r2SCAN run on LiMg2Pd (Fm-3m) finished: conventional cell volume (16 atoms) = 266.3 Å³, volume per atom = 16.65 Å³
HSE06 run on Al6WO12 (P1) finished: conventional cell volume (19 atoms) = 176.1 Å³
r2SCANh run on Y2Mo2O7 (Fd-3m) finished: conventional cell volume = 1078 Å³, number of formula units Z = 8
LDA run on Pb5Sn2Si (R3m) finished: conventional cell volume (hexagonal axes) = 866.9 Å³, number of formula units Z = 3